Crystal & Symmetry & Theory & Result \\
\hline
trigonal Rb$_{2}$GeF$_{6}$ & - & HSE06 hybrid DFT & theoretical direct band gap 8.70 eV; theoretical band gap in the presence of spin-orbit coupling 8.68 eV \\
CuAs$_{2}$O$_{6}$ & No. 15 & HSE06 hybrid DFT & theoretical direct band gap 3.87 eV \\
LiEuIrH6 & F-43m & HSE06 hybrid DFT & theoretical direct band gap 1.63 eV \\
IrAsP & No. 14 & HSE06 hybrid DFT & theoretical direct band gap 1.77 eV; theoretical band gap in the presence of spin-orbit coupling 1.31 eV \\
KUTaO$_{6}$ & No. 74 & r2SCAN meta-GGA & theoretical direct band gap 2.06 eV; theoretical band gap in the presence of spin-orbit coupling 1.70 eV \\
AcSc(PO$_{4}$)$_{2}$ & No. 164 & r2SCAN meta-GGA & theoretical direct band gap 4.72 eV; theoretical band gap in the presence of spin-orbit coupling 4.72 eV \\
Bi$_{2}$CdCoO$_{6}$ & No. 1 & HSE06 hybrid DFT & theoretical direct band gap 1.92 eV; theoretical band gap in the presence of spin-orbit coupling 1.77 eV \\
AgAsS & No. 62 & r2SCAN meta-GGA & theoretical direct band gap 0.21 eV \\